Formula, Space group, Method, Calculated least direct gap by G0W0 with spin-orbit coupling [eV], Calculated excess of the least direct gap over the band gap by G0W0 with spin-orbit coupling [eV]
Sc2SnTe4, C2/m, G₀W₀@r²SCAN (with r²SCAN's spin-orbit coupling added), 1.22, 0.63
CdGa2SiAs4, "I-4, no. 82", G₀W₀@r²SCAN (with r²SCAN's spin-orbit coupling added), 0.95, 0.00
bixbyite indium oxide, "Ia-3, no. 206", G₀W₀@r²SCAN (with r²SCAN's spin-orbit coupling added), 2.85, 0.00
HfNF, P21/c, G₀W₀@r²SCAN (with r²SCAN's spin-orbit coupling added), 4.47, 0.45
monoclinic hafnium molybdate, "C2/c, no. 15", G₀W₀@r²SCAN (with r²SCAN's spin-orbit coupling added), 4.92, 0.10